DFT results

formula & symmetry & theory & result \\
\hline
CrFe8 & I4/mmm & r2SCAN meta-GGA & energy above hull (E_hull) 20 meV atom⁻¹; cohesive energy per atom 4.51 eV per atom; density of states at the Fermi energy 0.38 per eV per atom; bare Sommerfeld coefficient 8.10 mJ/(mol K²); ρ 7.83 g/cm3 \\
ZrTaZn4 & F-43m & r2SCAN meta-GGA & energy above hull (E_hull) 44 meV atom⁻¹; cohesive energy per atom 3.48 eV per atom; density of states at the Fermi energy 0.51 per eV per atom; bare Sommerfeld coefficient 7.26 mJ/(mol K²); ρ 9.51 g/cm3; SOC-corrected formation energy -0.223 eV per atom \\
ScMgAu6 & C2/m & r2SCAN meta-GGA & energy above hull (E_hull) 25 meV atom⁻¹; cohesive energy per atom 3.81 eV per atom; density of states at the Fermi energy 0.38 per eV per atom; bare Sommerfeld coefficient 7.12 mJ/(mol K²); ρ 14.73 g/cm3; SOC-corrected formation energy -0.538 eV per atom \\
VTeSe & C2/m & r2SCAN+rVV10 & energy above hull (E_hull) 99 meV atom⁻¹; cohesive energy per atom 4.03 eV per atom; density of states at the Fermi energy 0.40 per eV per atom; bare Sommerfeld coefficient 2.79 mJ/(mol K²); ρ 6.01 g/cm3; SOC-corrected formation energy -0.652 eV per atom \\
RbPa2S5 & Immm & r2SCAN+rVV10 & energy above hull (E_hull) 0.0 meV atom⁻¹; cohesive energy per atom 5.60 eV per atom; density of states at the Fermi energy 0.28 per eV per atom; bare Sommerfeld coefficient 5.28 mJ/(mol K²); ρ 5.82 g/cm3; SOC-corrected formation energy -1.873 eV per atom \\
Sr4Sn5Ge2 & P2/m & r2SCAN meta-GGA & energy above hull (E_hull) 54 meV atom⁻¹; cohesive energy per atom 3.42 eV per atom; density of states at the Fermi energy 0.43 per eV per atom; bare Sommerfeld coefficient 11.2 mJ/(mol K²); ρ 5.40 g/cm3; SOC-corrected formation energy -0.578 eV per atom \\
La5Co2Ag & I4/mcm & r2SCAN meta-GGA & energy above hull (E_hull) 57 meV atom⁻¹; cohesive energy per atom 4.05 eV per atom; density of states at the Fermi energy 0.69 per eV per atom; bare Sommerfeld coefficient 12.96 mJ/(mol K²); ρ 6.95 g/cm3 \\
Ca2AgIn5 & Cmcm & r2SCAN meta-GGA & energy above hull (E_hull) 94 meV atom⁻¹; cohesive energy per atom 2.75 eV per atom; density of states at the Fermi energy 0.36 per eV per atom; bare Sommerfeld coefficient 6.72 mJ/(mol K²); ρ 5.96 g/cm3 \\